formula; space group; method; result
CsReP2O8; P-3, no. 147; r2SCAN; "mean Bader basin volume (Cs) 37.5 Å³; mean Bader basin volume (Re) 10.1 Å³; mean Bader basin volume (P) 2.9 Å³; mean Bader basin volume (O) 16.0 Å³"
Pt12NiO16; P-1, no. 2; r2SCAN+U; "mean Bader basin volume (Ni) 8.8 Å³; mean Bader basin volume (Pt) 15.0 Å³; mean Bader basin volume (O) 10.3 Å³"
Mn5Nb4Hf; P4/mmm, no. 123; r2SCAN; "mean Bader basin volume (Hf) 13.8 Å³; mean Bader basin volume (Nb) 14.3 Å³; mean Bader basin volume (Mn) 14.7 Å³"
Na5KTe3; Cmcm, no. 63; r2SCAN+rVV10; "mean Bader basin volume (K) 24.7 Å³; mean Bader basin volume (Na) 10.9 Å³; mean Bader basin volume (Te) 68.2 Å³"
Ga6HfSc5; Immm, no. 71; r2SCAN; "mean Bader basin volume (Sc) 12.2 Å³; mean Bader basin volume (Hf) 18.0 Å³; mean Bader basin volume (Ga) 23.9 Å³"
Cr2CAs; P63/mmc, no. 194; r2SCAN; "mean Bader basin volume (Cr) 9.0 Å³; mean Bader basin volume (C) 10.9 Å³; mean Bader basin volume (As) 18.9 Å³"
Ti2ScTe4; C2/m, no. 12; r2SCAN+rVV10; "mean Bader basin volume (Sc) 11.7 Å³; mean Bader basin volume (Ti) 12.1 Å³; mean Bader basin volume (Te) 36.8 Å³"
RbHSO4; P21/c; r2SCAN; "mean Bader basin volume (Rb) 26.4 Å³; mean Bader basin volume (H) 1.4 Å³; mean Bader basin volume (S) 3.7 Å³; mean Bader basin volume (O) 17.6 Å³"
PtRb2Se2; Immm, no. 71; r2SCAN+rVV10; "mean Bader basin volume (Rb) 27.2 Å³; mean Bader basin volume (Pt) 25.7 Å³; mean Bader basin volume (Se) 31.8 Å³"
AlSO2Cl3; P-1, no. 2; r2SCAN+rVV10; "mean Bader basin volume (Al) 4.1 Å³; mean Bader basin volume (S) 13.5 Å³; mean Bader basin volume (Cl) 34.2 Å³; mean Bader basin volume (O) 16.2 Å³"
beta-ZrNCl; -; r2SCAN+rVV10; "mean Bader basin volume (Zr) 11.1 Å³; mean Bader basin volume (N) 13.2 Å³; mean Bader basin volume (Cl) 27.6 Å³"
AcNaF4; P4/mmm, no. 123; r2SCAN; "mean Bader basin volume (Na) 9.0 Å³; mean Bader basin volume (Ac) 21.1 Å³; mean Bader basin volume (F) 16.5 Å³"
Al4CdO7; C2/c, no. 15; r2SCAN; "mean Bader basin volume (Cd) 15.5 Å³; mean Bader basin volume (Al) 3.5 Å³; mean Bader basin volume (O) 16.6 Å³"
GaHfGe; Cmcm, no. 63; r2SCAN; "mean Bader basin volume (Hf) 14.6 Å³; mean Bader basin volume (Ga) 18.1 Å³; mean Bader basin volume (Ge) 20.2 Å³"
Fe14La2C; P42/mnm, no. 136; r2SCAN; "mean Bader basin volume (La) 21.0 Å³; mean Bader basin volume (Fe) 13.2 Å³; mean Bader basin volume (C) 10.8 Å³"
Mg14CaSi; Amm2, no. 38; r2SCAN; "mean Bader basin volume (Ca) 15.3 Å³; mean Bader basin volume (Mg) 20.5 Å³; mean Bader basin volume (Si) 45.4 Å³"